First-principles data

KFeCr2O8 in C2/m / r2SCAN / total spin moment 0.00 μB per formula unit
Ir3Co13 in Cmm2 / PBEsol (remark: another spin order may be lower) / magnetic moment per formula unit 20.0 μB
SrNbO2N in P4mm / r2SCAN / magnetic moment 0.00 μB/formula unit
Zr2Ga in I4/mcm / r2SCAN / total spin moment per formula unit 0.00 μB
Fe3Co2Pd in P-3m1 / r2SCAN (remark: another spin order may be lower) / net magnetic moment per formula unit 13.25 μB
RuIrCo in Imm2 / PBE / magnetic moment 0.82 μB/formula unit
silver hollandite (AgMn4O8) / HSE06 (remark: the magnetic order is undecided) / total magnetic moment per formula unit 13.0 μB
Zr4Fe6CoAl in P-3m1 / r2SCAN / total magnetic moment 0.00 μB per formula unit
Sc2GeO5 in C2/c / r2SCAN / net magnetic moment 0.00 μB/formula unit
AcGa2Si2 in I4/mmm / r2SCAN / net moment 0.00 μB/formula unit
CuCoF8 in C2/c / r2SCAN / net magnetic moment per formula unit 2.0 μB
Y2GeAs in Cmcm / r2SCAN / magnetic moment 0.00 μB per formula unit
cubic antiperovskite Ca3SbN / r²SCAN+rVV10 / total spin moment 0.00 μB/formula unit
Ge4SeS3 in P-1 / r2SCAN / total spin moment 0.00 μB per formula unit
Ca4TiRuO8 in Cmmm / PBEsol (remark: another spin order may be lower) / magnetic moment 2.00 μB/formula unit
Cu3Ni4NbO12 in Cm / r²SCAN+U / total magnetic moment per formula unit 6.0 μB
RuFe3Pb4 in R3 / PBE (remark: another spin order may be lower) / magnetic moment 7.41 μB/formula unit
Zn2AlPN4 in Pmn21 / r²SCAN+rVV10 / magnetic moment 0.00 μB/formula unit
Ca2Ni2Zn15 in R-3m / r2SCAN / magnetic moment 0.00 μB per formula unit
Zr2Co2Zn in P4/mbm / r2SCAN / total spin moment per formula unit 0.00 μB
BeHF in C2 / r²SCAN+rVV10 / total magnetic moment per formula unit 0.00 μB
NaCaVF5 in Cc / r²SCAN+U / magnetic moment 0.00 μB/formula unit
LaB2N3 in Cmc21 / r2SCAN / magnetic moment 0.00 μB/formula unit
Pu4SO3F4 in I-42m / r2SCAN (remark: another spin order may be lower) / net moment 20.00 μB/formula unit